Task: estimate the DFT-r2SCAN result for Al5Fe6Ge (space group P2/m).
Answer: mass density 5.85 g/cm^3, E_hull (compound itself excluded from the hull) 68 meV atom⁻¹, E_coh 4.30 eV atom⁻¹ and DOS(EF) 0.41 per eV per atom

Q: What does GW (G₀W₀@r²SCAN) give for Ca3Ga2P4 (space group C2/c)?
A: The theoretical smallest direct gap is 2.12 eV, the quasiparticle renormalization factor Z at the VBM is 0.76, the quasiparticle residue at the bottom of the conduction band is 0.78, the theoretical band gap with SOC is 2.01 eV and the theoretical smallest same-k valence-to-conduction gap with SOC is 2.11 eV.